DFT results

Compound, Symmetry, experimental value, Method, Static dielectric constant ε_0
MgZn5S2Se2Te2, P1, -, r²SCAN, 9.4
α-Bi₂Te₃, -, "static permittivity 360 (in the basal plane, 298 K, free-carrier (Drude) part separated, infrared reflectance oscillator fit)", r2SCAN+D4, 73.4
MgAgI3, R-3, -, r²SCAN, 7.1
Cs2LiIrBr6, P-3m1, -, GGA-PBEsol, 7.6
monoclinic Bi₂CoMnO₆, "C2/c, monoclinic", -, "r2SCAN+U, with PBEsol+U's ε∞", 46.6
tetragonal K₂MgSnS₄, "I-42m, tetragonal", -, GGA-PBEsol, 8.5
triclinic RbCdBiBr₃Cl₃, "P1, triclinic", -, r²SCAN, 8.6
MgGa2SiN4, I-42m, -, r²SCAN, 9.0